Simulation summary

We ran r2SCAN meta-GGA on MoW3 (space group Immm) and found that its conventional cell volume is 126.7 Å³, its number of formula units Z is 2 and its volume per atom is 15.84 Å³. When InSbSnS (space group R3m) is calculated with DFT (PBEsol), the conventional cell volume (hexagonal axes, 12 atoms) is 358.0 Å³. We ran DFT (PBEsol) on SnZnPSb (space group Cc) and found that its volume of the conventional unit cell (16 atoms) is 419.8 Å³ and its volume per atom is 26.24 Å³. We ran r2SCAN meta-GGA on ZnNiMn2C (space group P4/mmm) and found that its volume of the unit cell is 59.60 Å³ and its number of atoms in the cell is 5.